First-principles data

## Na2PaPuS4 (P2/m)
DFT-r2SCAN results
mean Bader charge (Na): 0.87 e
mean Bader charge (Pa): 2.09 e
mean Bader charge (Pu): 1.66 e
mean Bader charge (S): -1.37 e

## C7H5N (C2/c, monoclinic)
r²SCAN+rVV10 results
mean Bader charge (C): 0.10 e
mean Bader charge (N): -1.30 e

## SrP2TeO8 (P21/c)
DFT-r2SCAN results
mean Bader charge (Sr): 1.72 e
mean Bader charge (P): 3.87 e
mean Bader charge (Te): 2.61 e
mean Bader charge (O): -1.51 e

## NiCr2S4 (C2/m)
DFT-r2SCAN results
mean Bader charge (Ni): 0.86 e
mean Bader charge (Cr): 1.38 e
mean Bader charge (S): -0.91 e

## Hf3ZrN3 (hafnium zirconium nitride) (I-43m, cubic)
DFT-r2SCAN results
mean Bader charge (Hf): 1.65 e
mean Bader charge (Zr): 1.10 e
mean Bader charge (N): -2.01 e

## intermetallic MgBi2 (Cmcm, orthorhombic)
r²SCAN+rVV10 results
mean Bader charge (Mg): 1.51 e
mean Bader charge (Bi): -0.76 e

## Ge2MoO6 (C2/c, monoclinic)
r²SCAN+U results
mean Bader charge (Ge): 2.56 e
mean Bader charge (Mo): 2.43 e
mean Bader charge (O): -1.26 e

## TiP2S8Cl2 (P21/c, monoclinic)
r²SCAN+rVV10 results
mean Bader charge (Ti): 1.96 e
mean Bader charge (P): 1.61 e
mean Bader charge (S): -0.51 e
mean Bader charge (Cl): -0.54 e

## C16H9MnO6 (P-1, triclinic)
r²SCAN+rVV10 results
mean Bader charge (Mn): 1.04 e
mean Bader charge (H): 0.17 e
mean Bader charge (C): 0.29 e
mean Bader charge (O): -1.22 e

## YCr2O6 (yttrium chromium oxide) (P-31m, trigonal)
r²SCAN+U results
mean Bader charge (Y): 2.34 e
mean Bader charge (Cr): 2.13 e
mean Bader charge (O): -1.10 e

## NaGdSiS4 (P21)
DFT-r2SCAN results
mean Bader charge (Na): 0.89 e
mean Bader charge (Gd): 1.96 e
mean Bader charge (Si): 2.71 e
mean Bader charge (S): -1.39 e

## intermetallic LiScTl2 (P4/mmm, tetragonal)
DFT-r2SCAN results
mean Bader charge (Li): 0.87 e
mean Bader charge (Sc): 1.45 e
mean Bader charge (Tl): -1.16 e

## intermetallic La3Pd2Au (R-3c, rhombohedral)
DFT-r2SCAN results
mean Bader charge (La): 1.44 e
mean Bader charge (Pd): -1.48 e
mean Bader charge (Au): -1.35 e

## C10H16N4O8P2 (P-1, triclinic)
r²SCAN+rVV10 results
mean Bader charge (C): 0.31 e
mean Bader charge (H): 0.41 e
mean Bader charge (P): 3.87 e
mean Bader charge (O): -1.51 e
mean Bader charge (N): -1.30 e

## Rb2HgNpBr6 (rubidium mercury neptunium bromide) (R3, rhombohedral)
r²SCAN+U results
mean Bader charge (Rb): 0.88 e
mean Bader charge (Hg): 0.01 e
mean Bader charge (Np): 2.18 e
mean Bader charge (Br): -0.66 e

## Rh3Ir (Cmmm)
DFT-r2SCAN results
mean Bader charge (Rh): 0.05 e
mean Bader charge (Ir): -0.16 e

## Na2Ru(OH)6 (P-3, trigonal)
r²SCAN+rVV10 results
mean Bader charge (Na): 0.89 e
mean Bader charge (Ru): 1.91 e
mean Bader charge (O): -1.20 e
mean Bader charge (H): 0.58 e

## intermetallic Nb2CrRh (P4/mmm, tetragonal)
DFT-r2SCAN results
mean Bader charge (Nb): 0.74 e
mean Bader charge (Cr): -0.26 e
mean Bader charge (Rh): -1.21 e

## TiTaS4 (titanium tantalum sulfide) (C2/m, monoclinic)
r²SCAN+rVV10 results
mean Bader charge (Ti): 1.79 e
mean Bader charge (Ta): 2.06 e
mean Bader charge (S): -0.96 e

## La2Au4InGe3 (P-4m2)
DFT-r2SCAN results
mean Bader charge (La): 1.65 e
mean Bader charge (Au): -0.93 e
mean Bader charge (In): 0.47 e
mean Bader charge (Ge): -0.01 e

## CaPb2UO6 (calcium lead uranium oxide) (P21/c, monoclinic)
DFT-r2SCAN results
mean Bader charge (Ca): 1.61 e
mean Bader charge (Pb): 1.38 e
mean Bader charge (U): 2.94 e
mean Bader charge (O): -1.22 e

## ordered ScPtSb0.5As0.5 (Pm, monoclinic)
DFT-r2SCAN results
mean Bader charge (Sc): 1.66 e
mean Bader charge (Pt): -1.41 e
mean Bader charge (Sb): -0.05 e
mean Bader charge (As): -0.44 e

## RuZn13 (C2/m)
DFT-r2SCAN results
mean Bader charge (Ru): -0.81 e
mean Bader charge (Zn): 0.06 e

## TlPuO (P4/nmm)
DFT-r2SCAN results
mean Bader charge (Tl): -0.49 e
mean Bader charge (Pu): 1.82 e
mean Bader charge (O): -1.33 e